Calculated properties

compound  space group  system  functional  result
titanium dioxide(B)  -  interstitial O  r2SCAN with HSE06 band edges  transition level above valence band (+3/+2) 0.77 eV; transition level below conduction band (+3/+2) 3.61 eV; transition level above valence band (+2/+1) 1.39 eV; transition level below conduction band (+2/+1) 2.99 eV; transition level above valence band (+1/0) 1.62 eV; transition level below conduction band (+1/0) 2.76 eV
Nb3ScO9  P2_1/m  -  HSE06  calculated least direct gap 4.93 eV; density 4.58 g/cm³; energy above competing phases 102 meV/atom